Q: What does r2SCAN+U give for A-site-ordered perovskite HoCu₃Fe₄O₁₂ in Im3̄?
A: The volume of the conventional unit cell (Z = 2) is 398.0 Å³.

Task: estimate the rev-vdW-DF2 result for CdI2-type VTe₂.
Answer: volume of the conventional unit cell (Z = 1) 74.22 Å³

Task: estimate the HSE06 hybrid DFT result for MgZn₃Si₂O₈ in Cm.
Answer: volume of the conventional unit cell 248.9 Å³, number of atoms in the cell 28 and volume per atom 8.889 Å³

Q: What does MACE-MPA-0 (machine-learned potential) give for MnRe₅Cd₂Ge₄ in Cmmm (remark: not the ground state)?
A: The volume of the conventional unit cell (Z = 2) is 432.8 Å³ and the volume per atom is 18.03 Å³.

Task: estimate the r2SCAN+D4 result for As₈Se₃ in R3̄m.
Answer: volume of the conventional unit cell (hexagonal axes) 753.4 Å³ and number of atoms in the cell 33

Q: What does DFT (PBEsol) give for Mg2TiB6 in Cmmm?
A: The volume of the conventional unit cell (18 atoms) is 162.3 Å³.

Q: What does PET-OMAD-S+D3(BJ) (machine-learned potential) give for GaBr₂I in C2/m?
A: The volume of the conventional unit cell is 534.9 Å³ and the number of atoms in the cell is 16.

Task: estimate the r2SCAN meta-GGA result for AcS3 in P63/m.
Answer: volume of the conventional unit cell (Z = 2) 270.9 Å³

Task: estimate the r2SCAN+rVV10 result for Ba₂CaBi₂ in Cmc2₁.
Answer: volume of the conventional unit cell (Z = 4) 867.0 Å³ and volume per atom 43.35 Å³

Q: What does optB88-vdW give for 1T-TaSe2 in P-3m1?
A: The volume of the conventional unit cell (3 atoms) is 67.39 Å³.

Q: What does DFT (PBEsol) give for LiSbTe2 in Fd-3m?
A: The volume of the conventional unit cell is 1750 Å³ and the number of atoms in the cell is 64.

Q: What does r2SCAN meta-GGA give for Cs2SnF6 in Fm-3m?
A: The volume of the conventional unit cell is 770.4 Å³ and the number of atoms in the cell is 36.

Task: estimate the r2SCAN meta-GGA result for SrHOI in P6₃mc.
Answer: volume of the conventional unit cell (8 atoms) 182.4 Å³

Q: What does r2SCAN meta-GGA give for Yb₂Au in Pnma?
A: The volume of the conventional unit cell is 318.2 Å³ and the number of atoms in the cell is 12.

Q: What does r2SCAN meta-GGA give for MoSi₃₅C₃₆ in P3m1?
A: The volume of the conventional unit cell (72 atoms) is 751.7 Å³.

Q: What does r2SCAN meta-GGA give for Cr₂ZrO₄ in I4₁/a?
A: The volume of the conventional unit cell (28 atoms) is 296.8 Å³.

Task: estimate the rev-vdW-DF2 result for BiSBr in P3m1.
Answer: volume of the conventional unit cell (3 atoms) 89.66 Å³

Q: What does CHGNet 0.3.0 (machine-learned potential) give for Zn₂SeTe in R3m?
A: The volume of the conventional unit cell (hexagonal axes, 12 atoms) is 319.4 Å³.

Q: What does MS-B86bl give for Ir₆Zn₃AlGa₂ in Immm?
A: The volume of the conventional unit cell (Z = 2) is 323.9 Å³.

Q: What does DFT (PBEsol) give for SrBaSi in P4₂/mmc?
A: The volume of the conventional unit cell is 228.8 Å³ and the number of formula units Z is 2.

Task: estimate the r2SCAN meta-GGA result for Sc₄PdZn₂In in R3̄m.
Answer: volume of the conventional unit cell (hexagonal axes) 463.4 Å³, number of atoms in the cell 24 and volume per atom 19.31 Å³

Q: What does r2SCAN+U give for BiCu₂O₂(PO₄) in Pnma?
A: The volume of the conventional unit cell (40 atoms) is 477.6 Å³.

Q: What does r2SCAN+rVV10 give for V₂AgTe₄ in P3m1?
A: The volume of the conventional unit cell is 180.8 Å³, the number of formula units Z is 1 and the volume per atom is 25.83 Å³.

Q: What does PET-OMAD-S (machine-learned potential) give for Ba₃LaAs₂ in Immm?
A: The volume of the conventional unit cell (12 atoms) is 409.0 Å³.

Task: estimate the PBEsol+U result for Y2CuZnAs2O2 in P-4m2.
Answer: volume of the conventional unit cell 130.0 Å³ and number of atoms in the cell 8

Q: What does r2SCAN meta-GGA give for LaCoIr₃B₄ in P2?
A: The volume of the conventional unit cell (18 atoms) is 224.6 Å³.

Q: What does HSE06 hybrid DFT give for Ga₅P₃Se₃ in Pmm2?
A: The volume of the conventional unit cell (Z = 1) is 248.0 Å³ and the volume per atom is 22.55 Å³.

Task: estimate the HSE06+D3 result for Ag₂SnTeS₂ in Cmc2₁.
Answer: volume of the conventional unit cell 625.7 Å³, number of atoms in the cell 24 and volume per atom 26.07 Å³

Task: estimate the vdW-DF2 result for MnFeCo₃Ni₃ in Cmmm.
Answer: volume of the conventional unit cell (Z = 4) 382.8 Å³

Task: estimate the PET-OMat-S (machine-learned potential) result for NbIrGe in P4̄2m.
Answer: volume of the conventional unit cell 224.4 Å³ and number of formula units Z 4

Q: What does r2SCAN+rVV10 give for LaZnSb2 in P4/nmm?
A: The volume of the conventional unit cell is 209.2 Å³ and the number of atoms in the cell is 8.

Q: What does r2SCANh give for BeCuAuSiSe₄ in I4̄?
A: The volume of the conventional unit cell is 333.8 Å³ and the number of formula units Z is 2.